Computed values

Compound, Symmetry, Case, Method, Remark, Theoretical bandgap energy [eV], measured
PbFCl-type TbOCl, -, -, HSE06 hybrid DFT, 4f levels left out, 6.42, -
Rb2PtC6N6, P-31m, -, evGW@r2SCAN, -, 10.37, -
Zr2TiPd9, P4/mmm, -, r2SCAN meta-GGA, -, 0.00, -
Mg2Sn2GeO8, C2, -, HSE06 hybrid DFT, -, 4.36, -
CoAg2Cu3Sn6, P3m1, -, SCAN, -, 0.00, -
Rb4AuBr2Cl, P2/m, -, HSE06 hybrid DFT, -, 3.98, -
KPb2Cl5, P21/c, on the r2SCAN+rVV10 structure, an optimally tuned hybrid with spin-orbit coupling, it relaxed far from the starting structure, 5.08, band gap 4.79 eV (monoclinic)
ordered SnSe0.5Te0.5, Pmn21, -, evGW0@PBEsol, -, 0.65, -
ZrZnSn2, P4/mmm, -, r2SCAN+SOC, -, 0.00, -
FrGa(SO4)2, P-3, -, HSE06 hybrid DFT, -, 6.85, -
Mg6In5Bi, Immm, -, r2SCAN meta-GGA, -, 0.00, -
AgZn2BO4, Pmn21, -, HSE06 with spin-orbit coupling, -, 2.45, -
Zr4AgGa, I422, -0.8% [100] uniaxial strain, mBEEF, -, 0.00, -
C11H11NO3, P-1, -, HSE06 hybrid DFT, -, 3.29, -
MgMnF4(001) surface, C2/c, 7.3 Å thick film, PBEsol+DMFT, -, 6.89, -
SrNi3ZnAl, P2/m, -, HSE06 hybrid DFT, -, 0.00, -
C18H30N4O8S2, P-1, -, r2SCAN+rVV10, -, 3.36, -
Ge3Se4, C2/m, -, TASK, -, 0.00, -
LiHfCoGe, F-43m, lattice fixed to that of LiHfIrGe, WC, -, 1.08, -
CoNbO4, C2/m, -, HSE06 hybrid DFT, -, 3.37, -
Sc6TeO12, R-3, at 12 gigapascals, WC, -, 4.07, -
MgLaPd, P-62m, -, r2SCAN+SOC, -, 0.00, -
Cd2Mg3S2Te3, R3m, "+2% biaxial strain in (0001), no Poisson relaxation", HISS, -, 1.84, -
Na3InO3, Pnma, -, r2SCAN meta-GGA, -, 1.58, -